First-principles data

BiSbTe3 [P2/m]; optB88-vdW; unit cell volume (Z = 2) 355.8 Å³; volume per atom 35.58 Å³
C$_{11}$H$_{11}$NO$_{4}$ [No. 2]; r2SCAN+rVV10; unit cell volume (Z = 2) 455.2 Å³
tetragonal BaFe$_{2}$As$_{2}$; PBE (remark: doubtful); unit cell volume (10 atoms) 199.1 Å³
SrNiPd$_{4}$ [No. 187]; r²SCAN; unit cell volume (Z = 1) 107.9 Å³
Cs$_{2}$NaGaCl$_{6}$ [No. 166]; MACE-MPA-0 (machine-learned potential); unit cell volume (hexagonal axes) 1802 Å³; number of formula units Z 6; volume per atom 30.04 Å³
SrCa$_{2}$Zn$_{4}$ [No. 71]; LDA; unit cell volume (14 atoms) 328.4 Å³
Co$_{4}$MnS$_{8}$ [No. 12]; r²SCAN; unit cell volume 405.3 Å³; number of formula units Z 2; volume per atom 15.59 Å³
BaTaF6 [R-3]; r²SCAN; unit cell volume (hexagonal axes, 24 atoms) 355.2 Å³